Simulation summary

According to r2SCAN+rVV10, DyCaKCl₆ (P3̄1c) has a valence-band separation Ev1 − Ev2 of 0.00 eV. At the DFT-r2SCAN level, Bi₂Ni₂ZrMg (I4̄2d) shows a valence-band separation Ev1 − Ev2 of 0.15 eV. At the DFT-r2SCAN level, LiIO3 (P42/n) shows a valence-band separation Ev1 − Ev2 of 0.00 eV. At the DFT-r2SCAN level, BaLaAgO3 (P21/m) shows a valence-band separation Ev1 − Ev2 of 0.00 eV. At the r2SCAN+rVV10 level, C₁₃H₁₄O₆ (P1̄) shows a valence-band separation Ev1 − Ev2 of 0.02 eV. According to r2SCAN+rVV10, HgNaCsTe₂ (I4̄m2) has a valence-band separation Ev1 − Ev2 of 0.14 eV. At the DFT-r2SCAN level, Pt₂Sc₂SbAs (Pm) shows a valence-band separation Ev1 − Ev2 of 0.00 eV. At the r2SCAN+rVV10 level, RbGeBr3 (Pna21) shows a valence-band separation Ev1 − Ev2 of 0.57 eV.